First-principles data

formula	space group	functional	result
Ba2ZrTaO6	Fm-3m	DFT-HSE06	unit cell volume 566.4 Å³; number of atoms in the cell 40
La2Pd3CuSi4	P-4m2	DFT-r2SCAN	unit cell volume (Z = 1) 181.1 Å³; volume per atom 18.11 Å³
strontium bismuth selenide SrBi2Se6	P-31m, trigonal	SCAN	unit cell volume 284.6 Å³; number of formula units Z 1
calcium aluminum selenide Ca3Al2Se6	R3, rhombohedral	optPBE-vdW	unit cell volume (hexagonal axes) 954.8 Å³; number of formula units Z 3; volume per atom 28.93 Å³
W-Cr compound W3Cr5	P4/mmm, tetragonal	HISS+SOC	unit cell volume 104.2 Å³; number of atoms in the cell 8
yttrium rhodium carbide YRh3C	Pm-3m, cubic	DFT-PBE	unit cell volume (5 atoms) 72.60 Å³
PbCO3	R32, rhombohedral	CHGNet 0.3.0 (machine-learned potential)	unit cell volume (hexagonal axes, Z = 3) 234.6 Å³
Sr-Cu-Ga compound SrCu4Ga4	I4/m, tetragonal	DFT-PBEsol	unit cell volume 312.6 Å³; number of atoms in the cell 18
C11H12Cl2N6O	P-1, triclinic	r²SCAN+rVV10	unit cell volume (Z = 2) 633.0 Å³
SbF3	P63/mmc, hexagonal	DFT (LDA)	unit cell volume (Z = 2) 93.12 Å³
Pt-Ti-Al compound Pt2Ti3Al5	P4/mmm, tetragonal	DFT-PBEsol	unit cell volume 152.0 Å³; number of atoms in the cell 10
indium aluminum antimonide InAlSb2	P3m1, trigonal	DFT-PBEsol	unit cell volume 127.4 Å³; number of formula units Z 1
BaMg(SO4)2	P-3	DFT-r2SCAN	unit cell volume 162.0 Å³; number of atoms in the cell 12
CaMg3H4As4	P2, monoclinic	TM	unit cell volume 216.2 Å³; number of formula units Z 1
half-Heusler MgCuBi	-	r²SCAN+D3(BJ)	unit cell volume 251.2 Å³; number of formula units Z 4
cobalt nickel silicide Co7NiSi16	Fm-3m, cubic	DFT-r2SCAN	unit cell volume (96 atoms) 1204 Å³
AlSe	I4/mmm	DFT (LDA)	unit cell volume 154.4 Å³; number of formula units Z 4; volume per atom 19.31 Å³
yttrium gallium aluminum nitride Y2GaAlN4	P3m1, trigonal	DFT-PBE	unit cell volume 118.5 Å³; number of formula units Z 1
Sr-Ca-Zn compound Sr2Ca2Zn3	R-3m, rhombohedral	DFT-r2SCAN	unit cell volume (hexagonal axes, Z = 3) 643.6 Å³
Rb6BaHfNb6O21	R3, rhombohedral	DFT-r2SCAN	unit cell volume (hexagonal axes, Z = 3) 1442 Å³
sodium lithium gallium carbide Na3LiGa4C4	P-6m2, hexagonal	SCAN+rVV10	unit cell volume 173.4 Å³; number of formula units Z 1; volume per atom 14.45 Å³
lanthanum tin fluoride LaSnF7	P21/c, monoclinic	DFT-r2SCAN	unit cell volume 591.5 Å³; number of atoms in the cell 36
Mo5B2P	I4/mcm, tetragonal	r²SCAN+SOC	unit cell volume (Z = 4) 395.5 Å³; volume per atom 12.36 Å³
IrRh3	P-6m2	DFT-r2SCAN	unit cell volume 55.56 Å³; number of atoms in the cell 4